DFT results

We ran r²SCAN with HSE06 band edges on In on Sn's site in Ba2Sn in Pnma and found that its transition level ε(+1/0) measured from the VBM is 0.03 eV, its transition level ε(+1/0) measured down from the CBM is 0.33 eV, its transition level ε(0/-1) measured from the VBM is 0.31 eV and its transition level ε(0/-1) measured down from the CBM is 0.06 eV.